compound & theory & remark & work of separation [J/m²] \\
\hline
Fm-3m TbAs(100) on R-3 La4Ti3O12(0001) & r2SCAN+rVV10 & this method failed a lab check: work of separation & 0.82 \\